Simulation summary

GaGeVO5 [Pnma, orthorhombic] by r²SCAN -> total magnetic moment per formula unit 0.00 μB
double perovskite ReSr2LiO6 [I4/m, tetragonal] by r²SCAN -> total magnetic moment per formula unit 0.00 μB
Rb2ScSe2F [P-3m1] by r²SCAN+rVV10 -> total magnetic moment per formula unit 0.00 μB
α-MnAs by r²SCAN -> total magnetic moment per formula unit 3.7 μB
indium gallium phosphide InGa2P3 [Cc, monoclinic] by r²SCAN -> total magnetic moment per formula unit 0.00 μB
Ta-Ti-W-Co compound Ta2TiWCo8 [P-4m2, tetragonal] by N12 (remark: another spin order may be lower) -> total magnetic moment per formula unit 2.35 μB
chalcopyrite InAgTe2 by HSE06+D3 -> total magnetic moment per formula unit 0.00 μB
Ag3SbS4 [Pmn2_1, orthorhombic] by r²SCAN -> total magnetic moment per formula unit 0.00 μB
radium bismuth cobalt oxide Ra2BiCoO6 [C2/m, monoclinic] by r²SCAN+U -> total magnetic moment per formula unit 0.00 μB
Fr2MnI6 [Fm-3m] by HISS -> total magnetic moment per formula unit 3.00 μB
Ga2SiN3 [Pmn2_1, orthorhombic] by r²SCAN -> total magnetic moment per formula unit 0.00 μB
Cs2HfF6 [P63mc] by r²SCAN -> total magnetic moment per formula unit 0.00 μB
chromium aluminum selenide CrAlSe3 [Cmc2_1, orthorhombic] by LDA -> total magnetic moment per formula unit 3.0 μB
Mn-Ni compound MnNi7 [Cmmm, orthorhombic] by GGA-PBEsol (remark: another spin order may be lower) -> total magnetic moment per formula unit 7.24 μB
barium yttrium niobium oxide Ba2YNbO6 [Fm-3m, cubic] by HSE06 -> total magnetic moment per formula unit 0.00 μB
CsXeF7 [P2_13, cubic] by r²SCAN -> total magnetic moment per formula unit 0.00 μB
Mo3C2 [C2/m] by LDA -> total magnetic moment per formula unit 0.00 μB
MnAgCuCa2O2S2 [I-4m2, tetragonal] by r²SCAN (remark: another spin order may be lower) -> total magnetic moment per formula unit 4.46 μB
Mn-Fe-Pt compound Mn2Fe3Pt5 [P4/mmm, tetragonal] by WC (remark: not the ground state) -> total magnetic moment per formula unit 17.78 μB
palladium mercury phosphide Pd5HgP [P4/mmm, tetragonal] by r²SCAN -> total magnetic moment per formula unit 0.00 μB
cobalt indium phosphide Co2InP [Pmmn, orthorhombic] by r²SCAN -> total magnetic moment per formula unit 0.00 μB
chromium technetium oxide CrTcO4 [I4_1md, tetragonal] by r²SCAN -> total magnetic moment per formula unit 0.00 μB
GaTi2P3O12 [R-3c, rhombohedral] by HSE06 -> total magnetic moment per formula unit 0.00 μB
scandium aluminum zirconium selenide ScAlZrSe5 [P3m1, trigonal] by r²SCAN+rVV10 -> total magnetic moment per formula unit 0.00 μB